| compound | symmetry | case | method | min. E_g^dir (G0W0, r2SCAN start) [eV] | ΔE_g (direct minus fundamental, G0W0 from r²SCAN) [eV] |
|---|---|---|---|---|---|
| KAlTe2 | I-42d | - | G0W0 from r2SCAN | 3.59 | 0.00 |
| BaBeSi2O6 | P21 | start: r²SCAN | G0W0 from r2SCAN | 8.42 | 0.00 |
| ScAlCO | P-3m1 | start: r²SCAN | G0W0 from r2SCAN | 2.77 | 1.24 |
| LiZn2BO4 | I-42m | - | G0W0 from r2SCAN | 5.84 | 0.15 |